At the DFT (r2SCAN) level, Ga3Ge (I4/mmm) shows an absorptive part of the interband relative permittivity at 3 eV of 7.9 and an absorptive part of the interband relative permittivity at 5 eV of 1.7.
At the DFT (r2SCAN) level, Sc3Ga4 (I4/mmm) shows an absorptive part of the interband relative permittivity at 0.5 eV of 39, an absorptive part of the interband relative permittivity at 0.75 eV of 16, an absorptive part of the interband relative permittivity at 1 eV of 19, an absorptive part of the interband relative permittivity at 1.25 eV of 25, an absorptive part of the interband relative permittivity at 1.5 eV of 22 and an absorptive part of the interband relative permittivity at 2 eV of 15.
At the DFT (r2SCAN) level, Sc4InN2S (P-6m2) shows an absorptive part of the interband relative permittivity at 3 eV of 8.3 and an absorptive part of the interband relative permittivity at 5 eV of 7.1.
According to DFT (r2SCAN), Ti2PdGe2 (C2/m) has an absorptive part of the interband relative permittivity at 0.5 eV of 68, an absorptive part of the interband relative permittivity at 0.75 eV of 40, an absorptive part of the interband relative permittivity at 1 eV of 38, an absorptive part of the interband relative permittivity at 1.25 eV of 29, an absorptive part of the interband relative permittivity at 1.5 eV of 23 and an absorptive part of the interband relative permittivity at 2 eV of 19.
At the DFT (r2SCAN) level, EuTiN2 (Pmmn) shows an absorptive part of the interband relative permittivity at 0.5 eV of 20, an absorptive part of the interband relative permittivity at 0.75 eV of 13, an absorptive part of the interband relative permittivity at 1 eV of 8.7, an absorptive part of the interband relative permittivity at 1.25 eV of 5.5, an absorptive part of the interband relative permittivity at 1.5 eV of 3.7 and an absorptive part of the interband relative permittivity at 2 eV of 3.0.
At the DFT (r2SCAN) level, Pd2AgAs (P4/mmm) shows an absorptive part of the interband relative permittivity at 3 eV of 11 and an absorptive part of the interband relative permittivity at 5 eV of 7.5.
According to DFT (r2SCAN), La2Rh3Al5 (Ibam) has an absorptive part of the interband relative permittivity at 0.5 eV of 60, an absorptive part of the interband relative permittivity at 0.75 eV of 44, an absorptive part of the interband relative permittivity at 1 eV of 37, an absorptive part of the interband relative permittivity at 1.25 eV of 28, an absorptive part of the interband relative permittivity at 1.5 eV of 23 and an absorptive part of the interband relative permittivity at 2 eV of 15.
According to DFT (r2SCAN), La2Pd3Zn2 (C2/m) has an absorptive part of the interband relative permittivity at 3 eV of 13 and an absorptive part of the interband relative permittivity at 5 eV of 6.8.
According to DFT (r2SCAN), TiFeCo2Ir2Al2 (P-4m2) has an absorptive part of the interband relative permittivity at 0.5 eV of 20, an absorptive part of the interband relative permittivity at 0.75 eV of 9.7, an absorptive part of the interband relative permittivity at 1 eV of 13, an absorptive part of the interband relative permittivity at 1.25 eV of 15, an absorptive part of the interband relative permittivity at 1.5 eV of 16 and an absorptive part of the interband relative permittivity at 2 eV of 25.
According to DFT (r2SCAN), La3Ga2Ge3 (Cmcm) has an absorptive part of the interband relative permittivity at 3 eV of 15 and an absorptive part of the interband relative permittivity at 5 eV of 9.5.
At the DFT (r2SCAN) level, CaMg2BiN (P4/mmm) shows an absorptive part of the interband relative permittivity at 3 eV of 13 and an absorptive part of the interband relative permittivity at 5 eV of 10.
According to DFT (r2SCAN), CuZnGa4 (I4/mcm) has an absorptive part of the interband relative permittivity at 3 eV of 13 and an absorptive part of the interband relative permittivity at 5 eV of 3.6.
According to DFT (r2SCAN), ZrPd6In5 (Immm) has an absorptive part of the interband relative permittivity at 0.5 eV of 95, an absorptive part of the interband relative permittivity at 0.75 eV of 61, an absorptive part of the interband relative permittivity at 1 eV of 43, an absorptive part of the interband relative permittivity at 1.25 eV of 33, an absorptive part of the interband relative permittivity at 1.5 eV of 24 and an absorptive part of the interband relative permittivity at 2 eV of 16.
At the DFT (r2SCAN) level, La2Au4AlGe3 (P-4m2) shows an absorptive part of the interband relative permittivity at 3 eV of 13 and an absorptive part of the interband relative permittivity at 5 eV of 7.7.
At the DFT (r2SCAN) level, Sr3Pd2Ge3 (Cmcm) shows an absorptive part of the interband relative permittivity at 0.5 eV of 38, an absorptive part of the interband relative permittivity at 0.75 eV of 27, an absorptive part of the interband relative permittivity at 1 eV of 19, an absorptive part of the interband relative permittivity at 1.25 eV of 17, an absorptive part of the interband relative permittivity at 1.5 eV of 17 and an absorptive part of the interband relative permittivity at 2 eV of 11.
According to DFT (r2SCAN), SrTa2Ir2 (I4/mmm) has an absorptive part of the interband relative permittivity at 3 eV of 11 and an absorptive part of the interband relative permittivity at 5 eV of 11.
At the DFT (r2SCAN) level, LaAcNi2Sb2 (P-3m1) shows an absorptive part of the interband relative permittivity at 0.5 eV of 4.7, an absorptive part of the interband relative permittivity at 0.75 eV of 19, an absorptive part of the interband relative permittivity at 1 eV of 24, an absorptive part of the interband relative permittivity at 1.25 eV of 20, an absorptive part of the interband relative permittivity at 1.5 eV of 16 and an absorptive part of the interband relative permittivity at 2 eV of 13.
At the DFT (r2SCAN) level, Mg4In4Ga (I4/mmm) shows an absorptive part of the interband relative permittivity at 0.5 eV of 165, an absorptive part of the interband relative permittivity at 0.75 eV of 116, an absorptive part of the interband relative permittivity at 1 eV of 84, an absorptive part of the interband relative permittivity at 1.25 eV of 57, an absorptive part of the interband relative permittivity at 1.5 eV of 34 and an absorptive part of the interband relative permittivity at 2 eV of 15.
At the DFT (r2SCAN) level, Ru3Rh (P6_3/mmc) shows an absorptive part of the interband relative permittivity at 3 eV of 33 and an absorptive part of the interband relative permittivity at 5 eV of 7.7.
At the DFT (r2SCAN) level, CaAu6Zn2 (P6/mmm) shows an absorptive part of the interband relative permittivity at 3 eV of 6.0 and an absorptive part of the interband relative permittivity at 5 eV of 4.0.
At the DFT (r2SCAN) level, CeFe2P2 (I4/mmm) shows an absorptive part of the interband relative permittivity at 0.5 eV of 55, an absorptive part of the interband relative permittivity at 0.75 eV of 51, an absorptive part of the interband relative permittivity at 1 eV of 34, an absorptive part of the interband relative permittivity at 1.25 eV of 27, an absorptive part of the interband relative permittivity at 1.5 eV of 29 and an absorptive part of the interband relative permittivity at 2 eV of 20.
According to DFT (r2SCAN), RhIr2Al8 (Immm) has an absorptive part of the interband relative permittivity at 3 eV of 16 and an absorptive part of the interband relative permittivity at 5 eV of 12.
At the DFT (r2SCAN) level, Ta4ZnGa (P4/mcc) shows an absorptive part of the interband relative permittivity at 3 eV of 18 and an absorptive part of the interband relative permittivity at 5 eV of 10.
At the DFT (r2SCAN) level, La2Co2Cl (P-6m2) shows an absorptive part of the interband relative permittivity at 3 eV of 13 and an absorptive part of the interband relative permittivity at 5 eV of 5.1.